Calculated properties

monoclinic Br4InKRb2 in #10, uniaxial strain ε = +2% along [001]; sX-LDA; calculated VBM–CBM gap 3.4 eV
Fe$_{0.69}$Si$_{0.16}$Ta$_{0.1}$P$_{0.05}$ metallic glass; r2SCAN (remark: a learned potential made the glass); ρ 8.31 g/cm3
(110)-oriented Ag$_{4}$Au$_{5}$Pt surface in P4/mmm, tetragonal, 8.1-Å-thick slab; LDA (remark: doubtful: it includes the strain energy of another functional's geometry); surface energy 1.7 J/m^2
Zr$_{4}$BN$_{3}$ in Pm-3m, cubic; r2SCAN; plasma frequency 5.4 eV; root-mean-square Fermi velocity 0.69 ×10⁶ m/s; D(E$_{F}$) including both spins 0.29 per eV per atom; electron-phonon coupling strength 0.61; electron–phonon transport coupling constant λ$_{tr}$ 0.74; phonon energy at which the cumulative transport electron-phonon coupling reaches half its total 28 meV
Al$_{2}$AuPt$_{2}$ in P4/mbm, tetragonal; r2SCAN; electric field gradient V$_{zz}$ at Al 2.46 ×10²¹ V/m²; η of the EFG at Al 0.90; magnitude of e²qQ/h at the Al site 8.72 MHz; highest nuclear quadrupole resonance frequency of aluminum 2.34 MHz
Zr$_{5}$N$_{6}$ in C2/m, monoclinic; r2SCAN; intensity reflection coefficient at 450 nm 28 %; intensity reflection coefficient at 550 nm 14 %; intensity reflection coefficient at 633 nm 14 %; intensity reflection coefficient at 650 nm 20 %
SnCoCu$_{2}$S$_{4}$ in I-42m, tetragonal; rev-vdW-DF2 (remark: without LO-TO splitting); highest optical phonon frequency at Γ 321 cm-1
rhombohedral S in R-3, rhombohedral, +2.25% isotropic strain within the (0001) plane; PBEsol+D3; electron effective mass 1.33 mₑ